Computed values

tetragonal CdP4Si2Zn in I-4, No. 82 by DFT-r2SCAN (remark: signs depend on the cell's orientation) => ions' part of the Pockels coefficient (r41) 0.02 pm/V, ions' part of the Pockels coefficient (r63) 0.02 pm/V, ions' part of the Pockels coefficient (r51) 0.01 pm/V, ions' part of the Pockels coefficient (r13) 0.00 pm/V
WMo3Se2S6 in P3m1 by r2SCAN and r2SCAN+rVV10 (remark: signs depend on the cell's orientation) => ions' part of the Pockels coefficient (r33) -0.01 pm/V, ions' part of the Pockels coefficient (r22) -0.01 pm/V, ions' part of the Pockels coefficient (r51) 0.00 pm/V, ions' part of the Pockels coefficient (r13) 0.00 pm/V
orthorhombic AgO13P4Ta in P2_12_12_1, No. 19 by DFT-r2SCAN (remark: signs depend on the cell's orientation) => ions' part of the Pockels coefficient (r52) 1.19 pm/V, ions' part of the Pockels coefficient (r63) -1.06 pm/V, ions' part of the Pockels coefficient (r41) 0.45 pm/V
orthorhombic BaGeSe4Zn in Ama2, No. 40 by r2SCAN and r2SCAN+rVV10 (remark: signs depend on the cell's orientation) => ions' part of the Pockels coefficient (r42) 0.89 pm/V, ions' part of the Pockels coefficient (r51) -0.93 pm/V, ions' part of the Pockels coefficient (r23) 0.03 pm/V, ions' part of the Pockels coefficient (r13) -0.06 pm/V, ions' part of the Pockels coefficient (r33) 0.18 pm/V
orthorhombic B7Li5O14Rb2 in Ama2, No. 40 by DFT-r2SCAN (remark: signs depend on the cell's orientation) => ions' part of the Pockels coefficient (r23) 0.35 pm/V, ions' part of the Pockels coefficient (r42) 0.12 pm/V, ions' part of the Pockels coefficient (r13) 0.06 pm/V, ions' part of the Pockels coefficient (r33) 0.16 pm/V, ions' part of the Pockels coefficient (r51) -0.24 pm/V
Cu2SiS3 in Cmc21 by DFT-r2SCAN (remark: signs depend on the cell's orientation) => ions' part of the Pockels coefficient (r51) 0.71 pm/V, ions' part of the Pockels coefficient (r33) -0.88 pm/V, ions' part of the Pockels coefficient (r13) 0.08 pm/V, ions' part of the Pockels coefficient (r42) 0.63 pm/V, ions' part of the Pockels coefficient (r23) 0.00 pm/V
tetragonal Al2GeSe in I-42d, No. 122 by DFT-r2SCAN (remark: signs depend on the cell's orientation) => ions' part of the Pockels coefficient (r63) 0.00 pm/V, ions' part of the Pockels coefficient (r41) -0.24 pm/V
WZ InP by r2SCAN and r2SCAN+rVV10 (remark: signs depend on the cell's orientation) => ions' part of the Pockels coefficient (r33) 0.74 pm/V, ions' part of the Pockels coefficient (r13) -0.19 pm/V, ions' part of the Pockels coefficient (r51) -0.18 pm/V